Simulation summary

With GGA-PBE, we obtain for CsIF4 (I4/mcm) a net magnetisation of 0.00 μB per formula unit.

Calculations on Au2MnGeSe4 (I-42m) with SCAN (remark: another spin order may be lower) yield a magnetic moment per formula unit of 4.97 μB.

Calculations on Mn2FeAl (P4/mmm) with AM05 (remark: another spin order may be lower) yield a net magnetisation of 5.45 μB per formula unit.

With GGA-PBE, we obtain for MnFe2Co (Imm2) (remark: another spin order may be lower) a net moment per formula unit of 8.14 μB.